Computed values

When the rubidium potassium thallium iodide Rb₂KTlI₄ in P2/m is calculated with DFT-PBEsol, the cell volume V is 361.3 Å³ and the number of formula units Z is 1.